PbS [F-43m]
functional: rev-vdW-DF2
volume of the conventional unit cell (8 atoms): 287.3 Å³

YCd4O(BO3)3 [Cm]
functional: revPBE+D3
volume of the unit cell: 435.2 Å³
number of formula units Z: 2

Ag2 Ba1 Si1 [P6_3/mmc, hexagonal]
functional: PET-MAD-S 1.6 (machine-learned potential)
cell volume: 204.2 Å³
number of formula units Z: 2
volume per atom: 25.53 Å³

Cs2ZnGeTe4 [I-42m]
functional: vdW-DF-C09
unit cell volume (16 atoms): 568.1 Å³

Mg3 Se1 Te2 [Cc, monoclinic]
functional: HSEsol
unit-cell volume (Z = 4): 731.0 Å³
volume per atom: 30.46 Å³

Ca2 Ni3 Sn1 [R-3m, rhombohedral]
functional: r2SCAN
volume of the unit cell (hexagonal axes): 316.7 Å³
number of atoms in the cell: 18

Ag2 Cd1 S1 Se3 Si1 [Cm, monoclinic]
functional: GAM
unit cell volume: 432.5 Å³
number of formula units Z: 2

Li3 Np1 Se6 Sn2 [C2/m, monoclinic]
functional: r2SCAN
cell volume (24 atoms): 565.7 Å³
volume per atom: 23.57 Å³